First-principles data

With DFT-r2SCAN, we obtain for YbRh2Si2 (I4/mmm) a sizes of spin moments (with spin-orbit coupling, Yb) of 0.13 μB and a net spin moment (with spin-orbit coupling) of 0.14 μB per formula unit.
With r2SCAN+rVV10, we obtain for Tl₂MnV₂Se₆ (C2/m) a sizes of spin moments (with spin-orbit coupling, Mn) of 3.65 μB, a sizes of spin moments (with spin-orbit coupling, V) of 1.81 μB, a sizes of spin moments (with spin-orbit coupling, Se) of 0.13 μB and a net spin moment (with spin-orbit coupling) of 7.03 μB per formula unit.
With r2SCAN+U, we obtain for KPbCeBr₆ (P3̄1c) a sizes of spin moments (with spin-orbit coupling, Ce) of 1.00 μB and a net spin moment (with spin-orbit coupling) of 0.99 μB per formula unit.
Calculations on BiUTe (P4/nmm) with r2SCAN+rVV10 yield a sizes of spin moments (with spin-orbit coupling, U) of 2.56 μB and a net spin moment (with spin-orbit coupling) of 2.67 μB per formula unit.
With r2SCAN+U, we obtain for Na₂NpO₃ (C2/m) a sizes of spin moments (with spin-orbit coupling, Np) of 2.49 μB and a net spin moment (with spin-orbit coupling) of 2.86 μB per formula unit.
Calculations on Hf₅CoRh₄ (P4/mmm) with DFT-r2SCAN yield a sizes of spin moments (with spin-orbit coupling, Co) of 1.64 μB.
With r2SCAN+U, we obtain for MnPuO₄ (Cmmm) a sizes of spin moments (with spin-orbit coupling, Mn) of 3.53 μB, a sizes of spin moments (with spin-orbit coupling, Pu) of 2.54 μB, a sizes of spin moments (with spin-orbit coupling, O) of 0.11 μB and a net spin moment (with spin-orbit coupling) of 6.87 μB per formula unit.
Calculations on Tl₄V₃F₁₀ (I4/mmm) with r2SCAN+U yield a sizes of spin moments (with spin-orbit coupling, V) of 2.25 μB.
With DFT-r2SCAN, we obtain for Hf₂Co₂Zn (Immm) a sizes of spin moments (with spin-orbit coupling, Co) of 0.84 μB.
With r2SCAN+rVV10, we obtain for Na₃OsCl₈ (C222) a sizes of spin moments (with spin-orbit coupling, Os) of 1.52 μB.
Calculations on NaPbCu2Cl6 (P1) with r2SCAN+rVV10 yield a sizes of spin moments (with spin-orbit coupling, Cu) of 0.35 μB and a net spin moment (with spin-orbit coupling) of 1.00 μB per formula unit.
With r2SCAN+rVV10, we obtain for SrPuO₂(TeO₃)₂ (C2/m) a sizes of spin moments (with spin-orbit coupling, Pu) of 1.55 μB and a net spin moment (with spin-orbit coupling) of 1.89 μB per formula unit.
Calculations on HfZrPdCu (Amm2) with DFT-r2SCAN yield a sizes of spin moments (with spin-orbit coupling, Zr) of 0.18 μB.
Calculations on Ba₂NiPt₄Ge₃ (P4̄m2) with DFT-r2SCAN yield a sizes of spin moments (with spin-orbit coupling, Ni) of 0.78 μB.
With DFT-r2SCAN, we obtain for Hf₃Co₂Rh (Cmmm) a sizes of spin moments (with spin-orbit coupling, Co) of 1.55 μB, a sizes of spin moments (with spin-orbit coupling, Rh) of 0.22 μB and a net spin moment (with spin-orbit coupling) of 2.63 μB per formula unit.
With DFT-r2SCAN, we obtain for Fe4Rh3Pt (Pmma) a sizes of spin moments (with spin-orbit coupling, Fe) of 3.41 μB, a sizes of spin moments (with spin-orbit coupling, Pt) of 0.50 μB and a net spin moment (with spin-orbit coupling) of 16.93 μB per formula unit.